Simulation summary

Crystal	Space group	Functional	Remark	Energy of mixing from Pt5Cu3 and Ag5Cu3 in the R-3m structure [meV/atom]
Ag4PtCu3	C2/m	vdW-DF2	doubtful: it includes the strain energy of another functional's geometry	-0.221